Computed values

actinium bismuth protactinium oxide AcBiPa2O8 [Pmmm, No. 47]; DFT (r2SCAN); energy separation between the two highest valence bands: 0.73 eV
C10H8N6Se2Zn [Cmce], (130) surface, ending in H over HSe, C2H (out of C4H2N), N, C, C2HN (out of C4H2N), H, N, Zn, N and HSe; r²SCAN+rVV10; E_surf: 0.19 J m⁻²
yttrium silver palladium oxide YAg3PdO4 [P1, No. 1]; DFT (r2SCAN); magnetization M: 0.00 μB/atom
Cd3Zn3Se2Te4 [Cm, No. 8]; DFT (r2SCAN); average distance from Se to its 4 nearest neighbors: 2.612 angstrom
copper nickel tungsten sulfide Cu2NiWS5 [P1, No. 1]; r²SCAN+rVV10; heat of formation: -0.45 eV per atom
Pt-In compound PtIn [P6_3/mmc, No. 194]; DFT (r2SCAN); ε_2 at 0.5 eV excluding the intraband (Drude) term: 12; ε_2 at 0.75 eV excluding the intraband (Drude) term: 7.9; ε_2 at 1 eV excluding the intraband (Drude) term: 8.4; ε_2 at 1.25 eV excluding the intraband (Drude) term: 11; ε_2 at 1.5 eV excluding the intraband (Drude) term: 18; ε_2 at 2 eV excluding the intraband (Drude) term: 14
Y-Sc-Pt compound YSc5Pt6 [Cmmm, No. 65]; DFT (r2SCAN); closest Sc–Pt contact distance: 2.80 angstrom; closest Y–Pt contact distance: 2.94 angstrom
Yb3Si5 on top of ZnSe(110); r²SCAN with HSE06 band edges (remark: this method failed a lab check: a barrier's change between two contacts on one III–V crystal; this method failed a lab check: a barrier's change between two nitrides or other such compounds on Si or Ge); Schottky barrier to the conduction band: 0.222 eV; Schottky barrier to the valence band: 2.07 eV
NH4AlF4 [P4_2/mbc, No. 135], (100) slab, F-terminated, with H beneath, from the bulk band edges; hybrid DFT (HSE06); surface electron affinity χ: 1.01 eV
CaCo(SO4)2 [C2/m, No. 12]; hybrid DFT (HSE06); max. abs. magnetic moment per Co atom (within atomic spheres): 2.63 μ_B
Li4Sc3Zr7Ir8Cu3Sn6Sb4 [Pm, No. 6], (100) slab; DFT (r2SCAN) (remark: may be polar); E_surf: 1.65 J m⁻²
C16H12Br2N4Zn [P-1]; r²SCAN+rVV10; electric field gradient V_zz at Zn: 2.81 ×10²¹ V/m²; asymmetry parameter η of the Zn EFG tensor: 0.14; magnitude of e²qQ/h at the Zn site: 8.29 MHz; frequency of the uppermost Zn NQR line: 2.48 MHz